Simulation summary

1. FH4N in P-43m: rev-vdW-DF2 net moment 0.00 μB per formula unit
2. Al2Fe2RuSi3 in P-1: r2SCAN total magnetic moment 0.00 μB/formula unit
3. U3RuRh2Sn3 in P-6: optB88-vdW (remark: another spin order may be lower) net magnetic moment 5.56 μB/formula unit
4. LiO6SbTe in P-31c: r2SCAN total spin moment 0.00 μB per formula unit
5. CoN2Sr2 in C2/m: r2SCAN net magnetic moment 0.00 μB per formula unit
6. KTmO2 in R-3m: HSEsol (remark: other calculations of this phase find no net moment) net magnetic moment 2.0 μB/formula unit
7. FeTi in Cmmm: PBEsol magnetic moment 0.39 μB per formula unit
8. Pt11GeS24 in R-3: rev-vdW-DF2 net moment per formula unit 0.00 μB
9. Cl6Re in P-31m: rev-vdW-DF2 (remark: another spin order may be lower) net moment 0.97 μB per formula unit
10. KLi4Cu3Cl12 in Im-3: r2SCAN total magnetic moment 2.0 μB per formula unit
11. CuHf2Si2 in P4/mbm: r2SCAN total magnetic moment 0.00 μB/formula unit
12. P2RuTcTh in I-4m2: r2SCAN total magnetic moment per formula unit 0.00 μB
13. Sc3RhO in Cmcm: r2SCAN magnetic moment per formula unit 0.00 μB
14. Se5TaV in I4mm: vdW-DF-cx magnetic moment 0.39 μB/formula unit
15. Al4AsSb3 in I-42m: r2SCAN+rVV10 net magnetic moment per formula unit 0.00 μB
16. TcTeSe in F-43m: r2SCAN+rVV10 magnetic moment 0.00 μB/formula unit